Computed values

Fe4Y2Si3Ge (Amm2), ε_biax = -2.4% in the (001) plane by HISS+SOC (remark: doubtful: the cells may be in different spin or electronic states, so their differences needn't come from the stated change) -> electronic DOS in a window of about ±0.2 eV centered on the Fermi energy 0.299 states/eV per atom
In4NAs3 (P3m1), on the lattice of In4NP3 by r2SCAN -> electronic DOS in a window of about ±0.2 eV centered on the Fermi energy 0.067 states/eV per atom, shear modulus (VRH average) 23.39 GPa, E_VRH 64.78 GPa, stiffness matrix element C11 121.9 GPa, stiffness matrix element C12 77.74 GPa, stiffness matrix element C13 70.90 GPa